Simulation summary

We ran HSE on LiCdAl3P4 [P-43m] and found that its calculated smallest direct gap is 2.36 eV and its bandgap calculated with spin–orbit coupling (SOC) is 2.33 eV. We ran GGA-PBEsol on SiO2 [P21/c] and found that its softest optical mode frequency at q = 0 (negative if unstable) is 16.35 cm^-1, its relative permittivity εr (electronic contribution, averaged over directions) is 2.275 and its n_avg (long-wavelength limit, mean over directions) is 1.508. Experiment gives SiO2 (amorphous) an electronic permittivity of 2.15 (high-frequency dielectric constant). Experiment gives SiO2 (cristobalite) a refractive index of 1.487 (at 589 nm). When the 237Np Mössbauer effect in rhombohedral Rb₃InNp₃S₈ [R3̄m, No. 166] is calculated with r²SCAN+rVV10, the isomeric shift of Np referred to NpAl₂ is 12 mm/s. We ran r²SCAN on monoclinic AgPS₃ [C2/m, No. 12] and found that its density of states effective mass for electrons is 1.6 mₑ, its conduction band effective density of states Nc at 300 K is 4.9e+19 per cm³, its energy separation to the next conduction band is 0.77 eV, its hole effective mass is 2.1 mₑ, its valence band DOS mass is 6.0 mₑ and its effective density of states in the valence band at 300 K is 3.7e+20 per cm³. When a Si atom occupying a Sb lattice site (Si(Sb)) in triclinic Ba₃SrSb₂O₉ [P1̄, No. 2] (Wyckoff position 2i (0.36, 0.69, 0.16), at the chemical potential limit that most favours the defect) is calculated with r²SCAN with HSE06 band edges, the formation energy at the VBM for charge state 0 is 2.32 eV and the formation energy at the VBM for charge state -1 is 4.30 eV. We ran r²SCAN on orthorhombic ZrOsSi [Pnma, No. 62] and found that its Bader volume averaged over Zr sites is 13.1 Å3, its Bader volume averaged over Os sites is 22.0 Å3 and its Bader volume averaged over Si sites is 13.5 Å3. When a neutral vacant Zn site (Va(Zn)) in cubic HfPd₂Zn [Fm3̄m, No. 225] (Zn-rich conditions) is calculated with r²SCAN, the formation energy E_f is 2.0 eV. When tetragonal Mg₆AgGa [I4/mmm, No. 139] is calculated with r²SCAN, the real permittivity ε′ at 633 nm is -33 and the imaginary part of the dielectric function at 633 nm is 16.